1. Nb2C in Pnma: r2SCAN meta-GGA plasma frequency along the a axis 2.1 eV, ωp (E ∥ b) 2.1 eV, Drude plasma energy ħω_p in the c direction 2.5 eV